Simulation summary

Calculations on Mo<sub>7</sub>TeF<sub>48</sub> (space group Immm) with HSE06+D3 yield a computed E<sub>g</sub> of 6.1 eV.

With DFT-r2SCAN, we obtain for BaCaAg2Te2F2 (space group P4mm) an atomic volume of 23 A^3/atom.

With DFT-r2SCAN, we obtain for In<sub>2</sub>Y<sub>5</sub>Si<sub>2</sub> (space group Cmce) an atomic volume of 26 A^3/atom.

Calculations on NaP<sub>5</sub> (space group Pnma) with DFT-r2SCAN yield a magnetization M of 0.0 μB/atom.

With r2SCAN + SOC, we obtain for holes in the valence band of silver monoxide (space group I4<sub>1</sub>/a) (remark: The undoped crystal's own electrons and holes change the coefficient by 10 μV/K or more up to 10¹⁹ per cm³ at 300 K, up to 10²⁰ at 600 K and up to 10²¹ at 900 K, and the second set's often at heavier doping and lower temperature too. Those values, of which some even have their sign reversed, hang on the gap, and on giving electrons and holes the same relaxation time. r2SCAN usually makes a gap too narrow. HSE06 gives these bands a gap of 0.89 eV) a Seebeck coefficient at 600 K and a carrier concentration of 1e+18 cm⁻³ of -48 μV K⁻¹, a Seebeck coefficient at 600 K and a carrier concentration of 1e+19 cm⁻³ of -19 μV K⁻¹, a Seebeck coefficient at 600 K and a carrier concentration of 1e+20 cm⁻³ of 187 μV K⁻¹ and a Seebeck coefficient at 600 K and a carrier concentration of 1e+21 cm⁻³ of 156 μV K⁻¹.

Calculations on Ba4CrNb3O12 (space group Im-3m) with DFT-HSE06 yield a computed E<sub>g</sub> of 0.0 eV.

Calculations on Rb3CuSe2 (space group R-3c) with r2SCAN+rVV10 shifted to the HSE06 gap yield a refractive index for 589 nm light polarised normal to the c axis of 1.90 and a n (E ∥ c, λ = 589 nm) of 2.10.

With r2SCAN+rVV10 shifted to the HSE06 gap, we obtain for C5H7Cl3N2O (space group P21/c) a long-wavelength refractive index of 1.77, a high-frequency dielectric constant ε<sub>∞</sub> of 3.14, a n(589 nm) of 1.83, a birefringence in the long-wavelength limit of 0.353, an optical anisotropy Δn (589 nm) of 0.418 and an Abbe no. of 17.

Calculations on GaNiDy (space group Pnma) with DFT-r2SCAN yield a Dy 5d orbital occupancy per atom of 2.2, a mean energy of the filled dysprosium 5d states measured from the Fermi level of -2.46 eV, a Ni 3d orbital occupancy per atom of 8.8, a mean energy of the filled nickel 3d states measured from the Fermi level of -1.88 eV, a Ga 4s orbital occupancy per atom of 1.2 and a mean energy of the filled gallium 4s states measured from the Fermi level of -6.70 eV.

With r2SCAN+U, we obtain for MnCa<sub>2</sub>GeO<sub>6</sub> (space group P2<sub>1</sub>/c) (at 600 K) a lattice thermal conductivity along the a axis of 4.0 W/(m·K), a lattice thermal conductivity along the b axis of 4.0 W/(m·K) and a lattice thermal conductivity along the c axis of 4.2 W/(m·K).

Calculations on Ca5Cu2Zn (space group I4/mcm) with DFT-r2SCAN yield a second-order elastic constant C<sub>11</sub> of 49.9 GPa, a second-order elastic constant C<sub>12</sub> of 23.2 GPa, a second-order elastic constant C<sub>13</sub> of 23.1 GPa, a second-order elastic constant C<sub>33</sub> of 43.7 GPa, a second-order elastic constant C<sub>44</sub> of 16.8 GPa and a second-order elastic constant C<sub>66</sub> of 17.9 GPa.

With r2SCAN+rVV10, we obtain for C10H16ClN2S4Sb (space group P-1) an electron effective mass in a direction tilted 8 degrees from the a axis of 1.3 m_0, an effective electron mass at 8° to the b* axis of 3.5 m_0 and a m<sub>e</sub>* at 3° from c of 7.5 m_0.